DFT results

- thorium diantimonide (ThSb2) [P4/nmm]: r2SCAN α_sol (flat surface) 49 %, negative of the ratio of the real to the imaginary part of the permittivity at 300 nm 0.00, reflectance at 300 nm 45 %, T_vis (daylight, 10 nm thick film) 28 %, reflectance contrast between polarisations at 300 nm 1 points
- Mn1 Ni1 O6 Sr2 [Fm-3m]: r²SCAN+U volume per atom 11 Å3/atom